DFT results

When Hf6FeGe2 (space group P-62m) is calculated with r2SCAN with spin–orbit coupling, the magneto-crystalline anisotropy energy density K_MCA is 1.47 MJ/m³, the anisotropy energy E_ani is 1.6 meV per magnetic atom and the μ₀M_spin is 0.16 T. We ran r2SCAN with spin–orbit coupling on Y3ZrFe8 (space group R3m) and found that its magneto-crystalline anisotropy energy density K_MCA is 0.038 MJ/m³, its anisotropy energy E_ani is 0.0057 meV per magnetic atom, its anisotropy field is 0.11 T, its κ (magnetic hardness) is 0.26, its upper bound on (BH)_max is 65 kJ/m³ and its μ₀M_spin is 0.85 T.